Calculated properties

Sr₂ZrHfO₆ (P4/mmm)
functional: PBEsol
conventional cell volume: 139.8 Å³
number of formula units Z: 1

Li₂H₆SeSO₁₀ (P1)
functional: PBEsol
conventional cell volume (20 atoms): 197.1 Å³

Pb₂Sn₂S₃Se (Pm)
functional: PET-OMat-S (machine-learned potential)
conventional cell volume: 215.7 Å³
number of formula units Z: 1

Ca₂Ir₂Ge (Immm)
functional: r2SCAN
conventional cell volume (Z = 2): 203.9 Å³
volume per atom: 20.39 Å³

BaMnGe (P4/nmm)
functional: r2SCAN
conventional cell volume (6 atoms): 161.6 Å³

Ca2AsN3 (Cmc21)
functional: HSE06
conventional cell volume: 362.0 Å³
number of formula units Z: 4

Sb₃S₂ (R-3m)
functional: HSE06
conventional cell volume (hexagonal axes, 15 atoms): 387.5 Å³

La₁₂Cu₆O₂₅ (C2)
functional: r²SCAN+U
conventional cell volume (Z = 2): 1150 Å³

Ca₂AgCd₃As₄ (Pm)
functional: r2SCAN
conventional cell volume (10 atoms): 237.1 Å³

NbTa₃Si₄ (Pmm2)
functional: PET-OMat-S (machine-learned potential)
conventional cell volume: 129.1 Å³
number of formula units Z: 1

MgCdZn₂S₄ (P3m1)
functional: PBEsol
conventional cell volume: 170.8 Å³
number of formula units Z: 1
volume per atom: 21.35 Å³

Au₂In₂SeF₆ (Fd-3m)
functional: r2SCAN
conventional cell volume: 1460 Å³
number of atoms in the cell: 88

AgGeF₆ (P-1)
functional: PBE
conventional cell volume (Z = 1): 115.8 Å³
volume per atom: 14.47 Å³

BaCd₂S₃ (Immm)
functional: HSE06
conventional cell volume: 292.6 Å³
number of atoms in the cell: 12

PtCu3 (Pm-3m)
functional: HSE06
conventional cell volume (4 atoms): 51.28 Å³

Rb₄ZnPAs (R3m)
functional: MACE-MPA-0 (machine-learned potential)
conventional cell volume (hexagonal axes): 849.5 Å³
number of atoms in the cell: 21
volume per atom: 40.45 Å³

K₂BaSnTe₄ (I-42m)
functional: r²SCAN+rVV10
conventional cell volume: 588.6 Å³
number of formula units Z: 2
volume per atom: 36.79 Å³

HfMnRhGe (F-43m)
functional: PBEsol
conventional cell volume (16 atoms): 226.8 Å³

CeHCl2 (P63/mmc)
functional: HSE06+D3(BJ)
conventional cell volume: 167.8 Å³
number of formula units Z: 2

GaAl₂Sb₃ (P3m1)
functional: PET-OMat-S+D3(BJ) (machine-learned potential)
conventional cell volume: 174.2 Å³
number of atoms in the cell: 6

NbTa (R-3m)
functional: WC
conventional cell volume (hexagonal axes): 108.8 Å³
number of formula units Z: 3

BaAgSF (P4/nmm)
functional: r²SCAN+rVV10
conventional cell volume (Z = 2): 165.4 Å³

K₂Na₂OI₂ (I4/mmm)
functional: PBE
conventional cell volume: 453.2 Å³
number of formula units Z: 2

Hf2ZrSiO8 (Cm)
functional: PBE
conventional cell volume: 312.7 Å³
number of atoms in the cell: 24

CsGdZnO₃ (Cmcm)
functional: r2SCAN
conventional cell volume: 445.7 Å³
number of atoms in the cell: 24
volume per atom: 18.57 Å³

Zn₃P₂ (P-3m1)
functional: PET-MAD-S 1.6 (machine-learned potential)
conventional cell volume (5 atoms): 82.50 Å³

MgNb₂O₄ (P-3m1)
functional: r²SCAN+rVV10
conventional cell volume (7 atoms): 76.23 Å³

Ga8P3As5 (Amm2)
functional: GFN1-xTB (tight binding)
conventional cell volume: 749.1 Å³
number of formula units Z: 2

InAlAsSb (P222₁)
functional: HSE06
conventional cell volume: 229.4 Å³
number of formula units Z: 2

BaMo2(PO4)3 (R-3c)
functional: r2SCAN
conventional cell volume (hexagonal axes, Z = 6): 1534 Å³

Ni2Al (Cmc21)
functional: LDA
conventional cell volume (Z = 4): 134.8 Å³

CaZn₂Bi₂ (C2/m)
functional: PBEsol
conventional cell volume: 266.9 Å³
number of formula units Z: 2